Calculated properties

LuScIn2N4 [#65]
functional: r²SCAN
unit cell volume (Z = 2): 200.6 Å³
volume per atom: 12.54 Å³

TaNi3Ge2 [#194]
functional: r²SCAN
unit-cell volume: 153.6 Å³
number of formula units Z: 2

BiCdO2Cl [#11]
functional: HSEsol
unit cell volume: 184.3 Å³
number of formula units Z: 2

NbO2 [R3m]
functional: LDA
cell volume V (hexagonal axes, Z = 3): 106.2 Å³
volume per atom: 11.80 Å³

ZrW2 [#194]
functional: GGA-PBEsol
unit cell volume: 218.0 Å³
number of formula units Z: 4
volume per atom: 18.17 Å³

Be2VN3 [P-3m1]
functional: r2SCAN+rVV10
volume of the conventional unit cell: 48.00 Å³
number of atoms in the cell: 6

Mg2Zn2SnSiO8 [#44]
functional: AM05
volume of the unit cell: 299.1 Å³
number of formula units Z: 2
volume per atom: 10.68 Å³

nickel dioxide [#205]
functional: r2SCAN+U
unit cell volume (12 atoms): 108.8 Å³

NaLiNb2O6 [#146]
functional: r²SCAN
conventional cell volume (hexagonal axes): 359.1 Å³
number of atoms in the cell: 30

Al3P2As [#8]
functional: GFN1-xTB (tight binding)
unit-cell volume: 514.1 Å³
number of formula units Z: 4

germanium [#206]
functional: PET-MAD-S 1.6 (machine-learned potential)
volume of the conventional unit cell (16 atoms): 339.3 Å³

LuRh2PtB [P4/mmm]
functional: r²SCAN
volume of the conventional unit cell (5 atoms): 73.03 Å³

Sn2GeO6 [#150]
functional: HSE
cell volume V: 294.8 Å³
number of atoms in the cell: 27
volume per atom: 10.92 Å³

La3NpO4Cl4 [#99]
functional: r²SCAN
volume of the unit cell: 232.2 Å³
number of formula units Z: 1

ZrNbC2 [#123]
functional: PET-OMAD-S (machine-learned potential)
unit cell volume (4 atoms): 47.16 Å³

Ba5Bi2OTe [#123]
functional: r²SCAN
conventional cell volume: 355.9 Å³
number of formula units Z: 1

In2GaAlO6 [#8]
functional: GGA-PBEsol
unit cell volume (20 atoms): 232.1 Å³

Hf3C2N [Immm]
functional: r²SCAN
unit-cell volume (12 atoms): 146.3 Å³

La4Nb6O19 [#23]
functional: r²SCAN
unit-cell volume (Z = 2): 751.1 Å³

Heusler Cu2NiSn
functional: BEEF-vdW
cell volume V (16 atoms): 229.9 Å³

TaCu2 [#69]
functional: HSE
conventional cell volume: 168.3 Å³
number of formula units Z: 4

Rb2NaRhH6 [#164]
functional: r²SCAN
cell volume V (10 atoms): 178.3 Å³

Ga4In2PSb5 [#156]
functional: GGA-PBEsol
cell volume: 349.0 Å³
number of atoms in the cell: 12
volume per atom: 29.09 Å³

CeIrAl4Ga2 [#123]
functional: HSE
cell volume V (Z = 1): 145.8 Å³

HfNbAs4 [Cm]
functional: GGA-PBEsol
unit cell volume (12 atoms): 221.3 Å³
volume per atom: 18.44 Å³

In2Al3P4As [Imm2]
functional: GGA-PBEsol
volume of the conventional unit cell: 454.1 Å³
number of atoms in the cell: 20
volume per atom: 22.70 Å³

MgCd2ZnTe4 [R3m]
functional: r²SCAN
volume of the conventional unit cell (hexagonal axes): 1592 Å³
number of formula units Z: 6

Mg2PtPd [#123]
functional: GGA-PBEsol
conventional cell volume (Z = 1): 61.59 Å³

K2YO6I [Fm-3m]
functional: HSE
unit cell volume: 554.4 Å³
number of formula units Z: 4

ScMoGa2 [#25]
functional: PET-OMAD-S (machine-learned potential)
volume of the unit cell: 66.41 Å³
number of formula units Z: 1

CrFe2Ru [P4/mmm]
functional: r²SCAN
cell volume: 51.16 Å³
number of atoms in the cell: 4

SrPa2O6 [I4/mmm]
functional: r²SCAN
unit-cell volume (Z = 2): 247.0 Å³